Simulation summary

1. monoclinic MnP4O11 in #14, at 300 K: r²SCAN+U intragranular κ_lat along the b axis (grain size 100 nm) 1.1 W/mK
2. tetragonal MoPtNi2 in #139: LAK electronic density of states near the Fermi level (within about 0.2 eV) 0.739 states/eV per atom, average Fermi velocity 3.656 10⁵ m/s
3. Heusler YPd2In: r²SCAN optical dielectric constant (real part, 633 nm) -6.6, ε2 at 633 nm 4.6
4. rhombohedral K2ScGaBr6 in #148: r²SCAN+rVV10 effective mass of electrons 1.90 m₀
5. rhombohedral TlCd(NO2)3 in #146: r²SCAN magnitude of the N quadrupole coupling constant 5.35 MHz, highest nuclear quadrupole resonance frequency of nitrogen 4.40 MHz
6. orthorhombic Sc2SiTe in #63: r²SCAN, with independent particles film k at 193 nm 2.08, refractive index n of the film at 193 nm 1.80
7. triclinic In2SnSi3O11 in #1: r²SCAN+D3(BJ) heat of formation -2.33 eV atom⁻¹
8. triclinic SrCa7Mn8O21 in #1: r²SCAN+U total magnetic moment per atom 0.81 μB/atom
9. orthorhombic C4H6MnO6 in #19: r²SCAN+U+rVV10 largest spin magnetic moment in an atom-centered sphere 4.23 Bohr magnetons, splitting between spin-up and spin-down bands averaged over the top 1 eV of filled states 0.001 eV, average spin splitting within 1 eV above the conduction band minimum 0.007 eV, energy difference E_non-AM − EAM between the most stable non-altermagnetic and altermagnetic orders 0.3 meV per magnetic atom
10. GaW4S8 in F-43m: r²SCAN total magnetic moment per atom 0.08 μB/atom
11. TiGeO4 in I-4m2: PBEsol transverse acoustic velocity vT in polycrystalline form 3.885 km s⁻¹, Debye temperature from elastic constants 582.8 K
12. Ibam SiSe2(010) on R-3m RbSmO2(0001): r²SCAN+rVV10 work per unit area to separate the interface into two free surfaces 0.18 J m-2, shortest distance across the interface 3.67 Å, interface dipole potential 1.99 eV
13. tetragonal SrMgSF2 in #99: r²SCAN mean Bader charge on strontium atoms 1.59 e, mean Bader charge on magnesium atoms 1.77 e, mean Bader charge on sulfur atoms -1.54 e, mean Bader charge on fluorine atoms -0.91 e
14. Sc6IrGa2 in Immm: r²SCAN calculated band gap including spin-orbit coupling 0.00 eV
15. monoclinic CsC4O2N2H3S in #12: r²SCAN calculated direct band gap 3.43 eV
16. hexagonal RhNb3S6 in #182: r²SCAN optical dielectric constant (real part, 633 nm) 6.9, ε2 at 633 nm 9.8
17. ScSbS3 in R-3: r²SCAN+rVV10 density 3.75 g cm⁻³, energy relative to competing phases 94 meV per atom, atomization energy per atom 4.42 eV atom⁻¹
18. triclinic C10H10O2 in #2: r²SCAN+rVV10 electron m* at 18° relative to the a–b plane normal 2.8 m₀, me* at 3° from the (010) plane normal 7.3 m₀, electron m* at 12° relative to the a axis 14 m₀
19. rhombohedral CuGeAsS in #160, Cu-on-Ge antisite: r²SCAN with HSE06 band edges (remark: further charges may be stable) (0/-1) charge transition level above the VBM 0.07 eV, (0/-1) charge transition level below the CBM 0.32 eV, (-1/-2) charge transition level above the VBM 0.20 eV, (-1/-2) charge transition level below the CBM 0.19 eV
20. wurtzite AlN, defect pair of a Mg-on-Al substitution and a Si-on-Al substitution: r²SCAN energy of the lowest-lying structure found with net charge 0 and pair distance 4.37 Å, referenced to the closest pair 0.25 eV
21. tetragonal Ba2AuZn7 in #115: r²SCAN (remark: metallic, and in good metals electrons carry most of the heat) bulk-to-shear modulus ratio 4.96, longitudinal acoustic velocity 2.90 km s⁻¹, transverse sound velocity 1.16 km s⁻¹, Debye-averaged speed of sound 1.31 km s⁻¹, Debye temperature TD 139 K, minimum lattice thermal conductivity 0.37 W/mK
22. hexagonal ScMgCu in #189: r²SCAN ε2 at 0.5 eV excluding the intraband (Drude) term 76, ε2 at 0.75 eV excluding the intraband (Drude) term 39, ε2 at 1 eV excluding the intraband (Drude) term 26, ε2 at 1.25 eV excluding the intraband (Drude) term 25, ε2 at 1.5 eV excluding the intraband (Drude) term 27, ε2 at 2 eV excluding the intraband (Drude) term 12
23. monoclinic Na3Cr2PuS6 in #12: r²SCAN electric field gradient (EFG) Vzz at chromium nuclei -0.36 ×10²¹ V/m², Cr-site field-gradient asymmetry parameter 0.48, magnitude of the Cr quadrupole coupling constant 1.29 MHz, highest nuclear quadrupole resonance frequency of chromium 0.671 MHz
24. C16H13BrN2O2 in P-1: r²SCAN electronic band gap at the r2SCAN level without SOC 3.98 eV